First-principles data

crystal & space group & theory & isotropically averaged linear thermal expansion coefficient (TEC) at 300 K [10⁻⁶/K] & thermodynamic Grüneisen parameter γth at 300 K & heat capacity at constant pressure (300 K) [J/(mol K)] & S(298.15 K) [J/(mol K)] & measured \\
\hline
HgTe & F-43m & PBEsol & 5.496 & 0.589 & 49.14 & 106.44 & linear thermal expansion coefficient 4 10⁻⁶/K, Grüneisen parameter 0.46 (high-temperature value, thermal expansion), heat capacity 53.8 J/(mol K) (300 K), standard entropy 27 cal/(mol K) (298 K) \\
BaSr3 & Fm-3m & PET-OMAD-S (machine-learned potential) & 27.74 & 1.113 & 101.64 & 225.24 & - \\
L12 PdPt3 & - & PBEsol & 8.596 & 2.471 & 102.60 & 156.48 & - \\
diamond cubic Si & - & PET-OMAD-S (machine-learned potential) & 2.043 & 0.324 & 20.11 & 20.10 & linear thermal expansion coefficient 2.6 10⁻⁶/K (diamond cubic, 300 K), Grüneisen parameter 0.46 (thermal Grüneisen parameter), heat capacity 20 J/(mol K) (cubic, single crystal), standard entropy 4.497 cal/(mol K) (diamond, 298 K) \\